Computed values

2H-silicon carbide (SiC), P = 6 GPa
functional: PET-OMAD-S (machine-learned potential)
lowest ω_opt(Γ) (< 0 if imaginary): 255.1 cm-1
mean linear expansion coefficient α at room temperature: 1.849 ×10⁻⁶ K⁻¹
linear thermal expansion coefficient perpendicular to the c axis at room temperature: 0.931 ×10⁻⁶ K⁻¹
linear thermal expansivity along c at room temperature: 3.685 ×10⁻⁶ K⁻¹
mean Gruneisen parameter ⟨γ⟩ (300 K): 0.606
Cp (300 K): 26.58 J/(mol K)
measured: SiC (6H, P63mc) at ambient pressure: linear thermal expansion coefficient 4.7 10⁻⁶/K (along c); SiC (hexagonal, P63mc) at ambient pressure: linear thermal expansion coefficient 4.5 10⁻⁶/K (in the basal plane, average over temperature); SiC (phase not stated) at ambient pressure: Grüneisen parameter 0.76 (high-temperature value, thermal expansion); SiC (α (hexagonal), P63mc) at ambient pressure: heat capacity 26.9 J/(mol K) (298 K); SiC (α, P63mc) at ambient pressure: linear thermal expansion coefficient 4 10⁻⁶/K (ceramic, 298 to 973 K, sintered)

Zn₁₂Lu (space group I4/mmm)
functional: a learned potential, quasi-harmonic to first order, at constant pressure, on a structure that the potential relaxed and DFT didn't
MLIP-predicted specific heat at constant pressure at room temperature: 325 J/(mol K)

perovskite lanthanum lutetium oxide (LaLuO3)
functional: PBEsol, harmonic, at constant volume
harmonic lattice specific heat at 298 K computed with the PBEsol functional: 105.5 J/(mol K)

InSc₃N₄ (space group Pm3̄m)
functional: DFT-PBEsol
mean linear expansion coefficient α at room temperature: 8.627 ×10⁻⁶ K⁻¹
mean Gruneisen parameter ⟨γ⟩ (300 K): 1.872
Cp (300 K): 159.36 J/(mol K)
absolute entropy at 298.15 K: 143.68 J/(mol K)

Al₂VO₈P (space group C2)
functional: r2SCAN+U, harmonic
ratio of upper to lower edge of the lowest phonon band gap (r2SCAN+U, 1 if no gap): 1.02
zero-point energy (r2SCAN+U): 93.2 meV/atom
vibrational entropy at 298 K (r2SCAN+U): 211 J/(mol K)

beta-strontium cyanamide (SrCN2)
functional: DFT-PBEsol
lowest ω_opt(Γ) (< 0 if imaginary): 202.9 cm-1
mean linear expansion coefficient α at room temperature: 8.116 ×10⁻⁶ K⁻¹
linear thermal expansion coefficient perpendicular to the c axis at room temperature: 12.91 ×10⁻⁶ K⁻¹
linear thermal expansivity along c at room temperature: -1.465 ×10⁻⁶ K⁻¹
mean Gruneisen parameter ⟨γ⟩ (300 K): 0.842
Cp (300 K): 70.88 J/(mol K)

Al₂Si₅P₃ (space group I4̄m2)
functional: PBEsol, quasi-harmonic to first order, at constant pressure, with the electrons' part, if any
molar heat capacity Cp at room temperature using the PBEsol functional: 208 J/(mol K)

Zr₅Sb₃P (space group P6₃/mcm)
functional: a learned potential, quasi-harmonic to first order, at constant pressure, on a structure that the potential relaxed and DFT didn't
MLIP-predicted specific heat at constant pressure at room temperature: 214.2 J/(mol K)

SnPdLi (space group Cmcm)
functional: a learned potential, quasi-harmonic to first order, at constant pressure, on a structure that the potential relaxed and DFT didn't
MLIP-predicted specific heat at constant pressure at room temperature: 70.8 J/(mol K)

tetragonal zirconium dihydride (ZrH2)
functional: PBEsol, harmonic
top-to-bottom frequency ratio of the lowest-lying gap in the PBEsol phonon spectrum (1 when there is no gap): 3.96
ZPE (PBEsol): 157.9 meV/atom
PBEsol vibrational entropy S_vib at 298 K: 33.9 J/(mol K)
harmonic lattice specific heat at 298 K computed with the PBEsol functional: 28.8 J/(mol K)
measured: standard entropy 35 J/(mol K) (single crystal, 298 K), heat capacity 31 J/(mol K) (single crystal, 298 K)

BiBaO₂I (space group Cmcm)
functional: r2SCAN, quasi-harmonic to first order, at constant pressure
heat capacity at constant pressure at room temperature (r2SCAN): 114.0 J/(mol K)

Mg3VO4 (space group R-3m)
functional: r2SCAN, quasi-harmonic to first order, at constant pressure, with the electrons' part, if any
heat capacity at constant pressure at room temperature (r2SCAN): 150.4 J/(mol K)